formula & symmetry & system & method & magnetic moment per atom [Bohr magnetons per atom] \\
\hline
cesium titanium oxide Cs$_2$Ti$_3$O$_6$ & No. 2 & - & r2SCAN & 0.00 \\
lanthanum aluminum silicide LaAlSi$_2$ & No. 164 & - & r2SCAN & 0.00 \\
barium nickel fluoride Ba$_2$NiF$_6$ & - & (0001) thin film, about 9 Å thick (on the ordered crystal's own axes) & TASK & 0.22 \\
intermetallic YRuCu & No. 62 & - & r2SCAN & 0.00 \\